Simulation summary

| Formula | Space group | Theory | Remark | Result |
|---|---|---|---|---|
| K4CaUSi4O14 | P-4n2 | r2SCAN | - | volume of the unit cell (Z = 2) 735.8 Å³ |
| Tl2ScYSe4 | P2/m | HSE06 | - | volume of the unit cell (8 atoms) 221.6 Å³ |
| ZnCa2AsSb | Cmc21 | LDA | - | volume of the unit cell 488.7 Å³; number of formula units Z 4 |
| CoFeB2 | Amm2 | PBEsol | - | volume of the unit cell (Z = 2) 61.62 Å³ |
| SnTaO3 | C2 | mBEEF | - | volume of the unit cell (Z = 4) 336.7 Å³ |
| ordered Si0.25Ge0.75 | I-42d | LDA | - | volume of the unit cell (16 atoms) 339.1 Å³ |
| Sc8Fe2Pt | C2/m | r2SCAN | - | volume of the unit cell 454.5 Å³; number of formula units Z 2 |
| Ba2H2BrCl3 | Pm | PET-MAD-S 1.6 (machine-learned potential) | - | volume of the unit cell (Z = 1) 207.9 Å³ |
| Cu2O | Pn-3m | LAK | - | volume of the unit cell (6 atoms) 81.69 Å³ |
| Mg4Pt4ZnIn3 | P-43m | PBEsol | - | volume of the unit cell 242.7 Å³; number of atoms in the cell 12 |
| InCdRbI6 | P312 | MACE-MPA-0+D3(BJ) (machine-learned potential) | doubtful: it relaxed to a cell whose proportions differ from the given one's by over 8% | volume of the unit cell (9 atoms) 384.4 Å³; volume per atom 42.71 Å³ |
| MoWSSe3 | P3m1 | GFN1-xTB (tight binding) | - | volume of the unit cell 112.5 Å³; number of formula units Z 1 |